Mo₂NiRu [P4/mmm] | DFT-PBEsol | lowest optical phonon frequency at Γ (imaginary shown as negative) 144.2 1/cm | phonon-limited basal-plane resistivity at 300 K 13.29 μΩ-cm | phonon-limited electrical resistivity ρc at 300 K 12.08 μΩ-cm | λ 0.556 | electronic mean free path at T = 300 K 7.013 nm
HfNb₅ [C2/m], uniaxial strain ε = -1.5% along [100] | PET-OMat-S (machine-learned potential) | lowest optical phonon frequency at Γ (imaginary shown as negative) 94.51 1/cm